| formula | symmetry | functional | high-frequency dielectric constant (HSE06) |
|---|---|---|---|
| gadolinium chromite | No. 62 | HSE06, on the structure from r2SCAN | 4.76 |